Ra2EuB6O12 (R-3), Eu-151 Moessbauer spectrometry
functional: r2SCAN
isomer shift against EuF3 (Eu): -13.5 mm/s
quadrupole coupling (Eu): -20.15 mm/s
field gradient Vzz (Eu): -16.0 ×10²¹ V/m²
field gradient's asymmetry (Eu): 0.00